Computed values

r²SCAN predicts that K2NaH3 in P-3m1 has an average Bader charge of K of 0.77 e, an average Bader charge of Na of 0.85 e and an average Bader charge of H of -0.80 e.